[PBEsol] trigonal Be1 Te6 Zn5 (P3m1, #156) (remark: without LO-TO splitting): ω_max(Γ) = 461 cm^-1
[r2SCAN] C15 LaNi2 (remark: without LO-TO splitting): ω_max(Γ) = 214 cm^-1
[PBEsol] trigonal Ga3 In1 P3 Sb1 (P3m1, #156), at 3 GPa (remark: without LO-TO splitting): ω_max(Γ) = 379 cm^-1
[PET-OMAD-S (machine-learned potential)] rhombohedral Al1 As1 Ga1 Sb1 (R3m, #160) (remark: without LO-TO splitting): ω_max(Γ) = 350 cm^-1
[PBEsol] triclinic C4H12I4N2 (P-1, #2), at 1.5 GPa (remark: without LO-TO splitting): ω_max(Γ) = 3068 cm^-1
[PET-OMat-S (machine-learned potential)] hexagonal Ga2 In1 La6 (P-62m, #189) (remark: without LO-TO splitting): ω_max(Γ) = 156 cm^-1
[SevenNet-0 (machine-learned potential)] tetragonal Al4 Fe5 Si1 (P4/mmm, #123) (remark: without LO-TO splitting): ω_max(Γ) = 300 cm^-1
[PBEsol] tetragonal Hf1 Nb1 Ru1 Zn1 (I4/mmm, #139) (remark: without LO-TO splitting): ω_max(Γ) = 217 cm^-1
[MACE-MPA-0 (machine-learned potential)] tetragonal Ga1 Rh1 Sr1 (P4/nmm, #129) (remark: without LO-TO splitting): ω_max(Γ) = 209 cm^-1
[r2SCAN+rVV10] GeNb3C3Sn (Pmm2), +0.5% biaxial strain in the (001) plane (remark: without LO-TO splitting): ω_max(Γ) = 662 cm^-1
[HSE06] orthorhombic As2 Ga1 In3 P2 (Amm2, #38), +1.12% shear, axes [100] and [010] (remark: doubtful: the differences between the cells may be largely numerical noise or rounding; without LO-TO splitting): ω_max(Γ) = 332 cm^-1
[PBEsol] Ba2CdCaSe4 (P2/m), on the lattice of Ba2SrCaSe4 (remark: without LO-TO splitting): ω_max(Γ) = 182 cm^-1
[PBEsol] trigonal As3 B3 Ga1 Sb1 (P3m1, #156) (remark: without LO-TO splitting): ω_max(Γ) = 655 cm^-1
[SevenNet-l3i5 (machine-learned potential)] La3Mg4Lu (P4/mmm) (remark: without LO-TO splitting): ω_max(Γ) = 177 cm^-1
[r2SCAN] trigonal C1 Ga1 Hf1 Ta1 (P-3m1, #164), (11-20) plane strained biaxially by -0.5% (remark: without LO-TO splitting): ω_max(Γ) = 649 cm^-1
[HSE06] cubic Ag1 Au1 Mg1 Zr1 (F-43m, #216) (remark: without LO-TO splitting): ω_max(Γ) = 238 cm^-1